Calculated properties

Crystal; Symmetry; Functional; Result
Ba3SnTa2O9; P-3m1; r²SCAN; "elastic stiffness C11 201 GPa; elastic stiffness C12 80.5 GPa; elastic stiffness C13 83.4 GPa; elastic stiffness C33 146 GPa; elastic stiffness C44 37.2 GPa; elastic stiffness C14 -3.8 GPa"
Ba2LaInTe5; Cmc21; r2SCAN+rVV10; "elastic stiffness C44 13.8 GPa; elastic stiffness C55 29.3 GPa; elastic stiffness C66 17.9 GPa"
Sc3HfP4; Cmmm; r²SCAN; "elastic stiffness C11 214 GPa; elastic stiffness C12 40.6 GPa; elastic stiffness C13 86.1 GPa; elastic stiffness C22 264 GPa; elastic stiffness C23 39.9 GPa; elastic stiffness C33 216 GPa"
AgMnF4; P21/c; r2SCAN+U; "elastic stiffness C11 89.0 GPa; elastic stiffness C12 55.3 GPa; elastic stiffness C13 44.4 GPa; elastic stiffness C22 92.2 GPa; elastic stiffness C23 54.6 GPa; elastic stiffness C33 87.3 GPa"
La2RuIrIn4; Amm2; r²SCAN; "elastic stiffness C11 93.1 GPa; elastic stiffness C12 87.5 GPa; elastic stiffness C13 64.1 GPa; elastic stiffness C22 122 GPa; elastic stiffness C23 47.6 GPa; elastic stiffness C33 133 GPa"
LiO2; Pbca; r²SCAN; "elastic stiffness C11 95.4 GPa; elastic stiffness C12 13.0 GPa; elastic stiffness C13 46.9 GPa; elastic stiffness C22 133 GPa; elastic stiffness C23 32.6 GPa; elastic stiffness C33 107 GPa"
BaSbBr; P21/m; r2SCAN+rVV10; "elastic stiffness C11 53.9 GPa; elastic stiffness C12 24.5 GPa; elastic stiffness C13 20.6 GPa; elastic stiffness C22 70.4 GPa; elastic stiffness C23 17.6 GPa; elastic stiffness C33 67.3 GPa"
La2Au4Ga3Sn; P-4m2; r²SCAN; "elastic stiffness C11 141 GPa; elastic stiffness C12 56.9 GPa; elastic stiffness C13 86.0 GPa; elastic stiffness C33 132 GPa; elastic stiffness C44 38.6 GPa; elastic stiffness C66 28.8 GPa"
GaAl2(PO4)3; C2; r²SCAN; "elastic stiffness C11 67.7 GPa; elastic stiffness C12 14.5 GPa; elastic stiffness C13 19.2 GPa; elastic stiffness C22 68.1 GPa; elastic stiffness C23 17.7 GPa; elastic stiffness C33 95.6 GPa"
C18H22Br4Hg2S2; P-1; r2SCAN+rVV10; "elastic stiffness C11 25.5 GPa; elastic stiffness C12 11.5 GPa; elastic stiffness C13 11.6 GPa; elastic stiffness C22 16.0 GPa; elastic stiffness C23 9.9 GPa; elastic stiffness C33 22.8 GPa"
PaTa6Cl18; R-3; r2SCAN+rVV10; elastic stiffness C15 -4.4 GPa
SrInGe; C2/m; r²SCAN; elastic stiffness C46 -1.9 GPa
GdCrB4; Pbam; r²SCAN; "elastic stiffness C11 503 GPa; elastic stiffness C12 56.7 GPa; elastic stiffness C13 71.4 GPa; elastic stiffness C22 501 GPa; elastic stiffness C23 78.2 GPa; elastic stiffness C33 383 GPa"
Pd2CrO6; P-1; r2SCAN+rVV10; "elastic stiffness C24 55.9 GPa; elastic stiffness C25 1.5 GPa; elastic stiffness C26 0.4 GPa; elastic stiffness C34 78.9 GPa; elastic stiffness C35 1.5 GPa; elastic stiffness C36 2.6 GPa"
LaRhCuAl5; Imm2; r²SCAN; "elastic stiffness C44 52.3 GPa; elastic stiffness C55 58.9 GPa; elastic stiffness C66 77.5 GPa"
ScNi4Rh; F-43m; r²SCAN; "elastic stiffness C11 298 GPa; elastic stiffness C12 132 GPa; elastic stiffness C44 95.2 GPa"